DFT results

## AlGaAs2 on GaAs at −1% strain, cation first
Our DFT code (r2SCAN) results
remark: positive if it keeps its carrier in the second material
valence band offset: 0.253 eV
conduction band offset: 0.203 eV

## GaP/GaAs (cation first, ε = −1% in GaAs)
VASP (LAK) results
remark: positive if it keeps its carrier in the second material
valence band offset: 0.414 eV
conduction band offset: -0.104 eV